{"formula": "tetragonal Bi₇Cl₈O₈Tl", "sg": "P4mm", "xc": "HSE06+D3", "mean atomic volume [Å^3/atom]": 18.0}
{"formula": "MoVN", "sg": "P3m1", "xc": "PBEsol+DMFT", "largest persistent d-electron local moment in the paramagnet [μB]": 0.200, "max. instantaneous d moment [μB]": 1.784, "quasiparticle mass enhancement factor m*/m_b": 1.244}
{"formula": "orthorhombic Ba₄CCaCu₂O₉", "sg": "Amm2", "xc": "r2SCAN shifted to the HSE06 gap", "RI (long-wavelength limit)": 1.93, "high-frequency dielectric constant": 3.72, "refractive index at 589 nm": 2.00, "long-wavelength birefringence": 0.099, "birefringence at a wavelength of 589 nm": 0.134, "direct absorption onset at α = 1 μm⁻¹ [eV]": 2.45}
{"formula": "ZrNi₃/silicon (110) Schottky contact", "xc": "DFT-r2SCAN", "interfacial energy γ [J/m²]": -0.44}